DFT-r2SCAN predicts that the (001) face of disodium disulfate [P-1, no. 2] (top layer O, then 2 O) has a calculated band gap at the surface of 5.96 eV. r²SCAN+rVV10 gives the (001) surface of ZnMoTeO6 [P21212] (ending in 2 O over Mo) a calculated band gap at the surface of 3.26 eV.